First-principles data

r2SCAN meta-GGA predicts that monoclinic CaSiO3 in P21/c has a total magnetic moment of 0.00 μB per formula unit.
r2SCAN+U gives Cs3Ag2PuCl8 in C2/m a total magnetic moment of 5.00 μB per formula unit.
r2SCAN meta-GGA gives monoclinic MgFe3V2O8 in C2/m (remark: the magnetic order is undecided) a total magnetic moment of 0.69 μB per formula unit.
GGA-PBE gives orthorhombic YNi2Ge in Pnma a total magnetic moment of 0.00 μB per formula unit.
DFT-LDA gives monoclinic CuGeO3 in C2/m (remark: not the ground state) a total magnetic moment of 1.0 μB per formula unit.
r2SCAN meta-GGA gives rhombohedral Fe26Pt3 in R3m a total magnetic moment of 73.92 μB per formula unit.
GGA-PBEsol predicts that Co3InN in Pm-3m has a total magnetic moment of 2.56 μB per formula unit.
LDA (VWN) gives trigonal Co2Pt7 in P-31m a total magnetic moment of 5.86 μB per formula unit.
r2SCAN meta-GGA gives orthorhombic Hf2SiN4 in Pmma a total magnetic moment of 0.00 μB per formula unit.
GGA-PBE predicts that cubic ScBe2 in Fd-3m has a total magnetic moment of 0.00 μB per formula unit.
GGA-PBE predicts that tetragonal NaMgPt2 in P4/mmm has a total magnetic moment of 0.00 μB per formula unit.
r2SCAN meta-GGA predicts that CrAu5 in Cmmm (remark: other calculations of this phase find no net moment) has a total magnetic moment of 4.43 μB per formula unit.
r2SCAN meta-GGA predicts that tetragonal La5Rh3 in I-4 has a total magnetic moment of 0.00 μB per formula unit.
r2SCAN meta-GGA gives orthorhombic MgTiO3 in Ibca a total magnetic moment of 0.00 μB per formula unit.
r2SCAN meta-GGA gives cubic InNiF3 in Pm-3m a total magnetic moment of 0.00 μB per formula unit.
r2SCAN meta-GGA gives CoRu3 in P-6m2 a total magnetic moment of 1.66 μB per formula unit.
r2SCAN+rVV10 predicts that monoclinic K2Bi2PaS6 in C2/m has a total magnetic moment of 1.00 μB per formula unit.
r2SCAN+rVV10 predicts that La2Cu2I in P-6m2 has a total magnetic moment of 0.00 μB per formula unit.
HSEsol gives triclinic CdSn2F9 in P-1 a total magnetic moment of 0.00 μB per formula unit.
r2SCAN meta-GGA predicts that natroxalate (Na2C2O4) has a total magnetic moment of 0.00 μB per formula unit.
r2SCAN meta-GGA predicts that CuAu(CN)2 in Immm has a total magnetic moment of 0.00 μB per formula unit.
PBEsol+SOC predicts that tetragonal FeIr2Rh in I-4m2 (remark: other calculations of this phase find no net moment) has a total magnetic moment of 2.93 μB per formula unit.
HSE06 hybrid DFT predicts that trigonal Ba2CoZnO2Se2 in P3m1 (remark: not the ground state) has a total magnetic moment of 3.00 μB per formula unit.
r2SCAN meta-GGA gives trigonal Ag3Cd2Al3 in P3m1 a total magnetic moment of 0.00 μB per formula unit.
r2SCAN+U gives monoclinic Lu2CoRhO6 in P21/c a total magnetic moment of 0.00 μB per formula unit.
HSE12 predicts that hexagonal Ta2RuFe3 in P63/mmc (remark: other calculations of this phase find no net moment) has a total magnetic moment of 9.31 μB per formula unit.
r2SCAN meta-GGA predicts that tetragonal CoPt4CuAl2 in I4/mmm has a total magnetic moment of 0.00 μB per formula unit.
r2SCAN meta-GGA predicts that orthorhombic Pt2PdSi in Cmcm has a total magnetic moment of 0.00 μB per formula unit.
HSE06 hybrid DFT predicts that monoclinic Ga4Zr3O12 in C2/m has a total magnetic moment of 0.00 μB per formula unit.
r2SCAN+rVV10 gives rhombohedral LiBeF3 in R-3 a total magnetic moment of 0.00 μB per formula unit.
r2SCAN meta-GGA predicts that hexagonal YNi2Cu3 in P6/mmm has a total magnetic moment of 0.00 μB per formula unit.
r2SCAN+rVV10 predicts that tetragonal Cs4AuSbCl10 in P4/mmm has a total magnetic moment of 0.00 μB per formula unit.